First-principles data

r²SCAN+rVV10 gives Sr(H2PO4)2 (P1, triclinic) a mean Bader basin volume (Sr) of 16.6 Å³, a mean Bader basin volume (H) of 1.4 Å³, a mean Bader basin volume (P) of 2.8 Å³ and a mean Bader basin volume (O) of 16.2 Å³.

HISS+SOC gives Pd2Se2IBr3 (Pm) (on the lattice of Pd2Te2IBr3) a theoretical smallest direct gap of 0.879 eV.

r²SCAN+rVV10 predicts that Ag2MnInSe4 (I-4) has a resistivity times mean free path along worst axis of 40.5 ×10⁻¹⁶ Ω m² and a spin polarisation of current of 100 %.

HSE06 gives the (110) surface of Cu2O (Pn-3m) (ending in half a plane of Cu over CuO, from the bulk band edges) a surface electron affinity of 3.10 eV. Measurements on Cu2O (cuprite, Pn-3m) find a surface electron affinity of 3.1 eV (300 K, approximate).